{"formula": "Ba2LaRuO6", "sg": "R-3", "case": "+1.5% biaxial strain in the (0001) plane", "xc": "LDA", "remark": "not the ground state", "calculated band gap [eV]": 0.0}
{"formula": "Ba2InAsTe5", "sg": "Cmc21", "xc": "r2SCAN shifted to the HSE06 gap with spin–orbit coupling", "calculated onset above band gap [eV]": 0.27, "onset of direct absorption at 10 per μm [eV]": 1.83, "direct absorption at 589 nm [per μm]": 19, "efficiency of an ideal solar cell 0.5 μm thick by direct absorption [%]": 25.8}